Simulation summary

When C8H20Cl4CuN2O4 (P21/c) is calculated with r2SCAN+rVV10, the in-plane effective mass of holes is 1.8 m₀, the hole density-of-states effective mass is 2.0 m₀, the effective DOS Nv (T = 300 K) is 6.9e+19 per cm³, the VB1–VB2 splitting in the spin channel of the VBM is 0.00 eV and the E_VBM − E_VBM(opposite spin) is 0.45 eV.

When Pb2Cu3O14N2Se2 (Cmc21) is calculated with r2SCAN+rVV10, the in-plane effective mass of holes is 8.8 m₀, the hole density-of-states effective mass is 7.6 m₀, the effective DOS Nv (T = 300 K) is 5.3e+20 per cm³, the VB1–VB2 splitting in the spin channel of the VBM is 0.00 eV and the E_VBM − E_VBM(opposite spin) is 0.60 eV.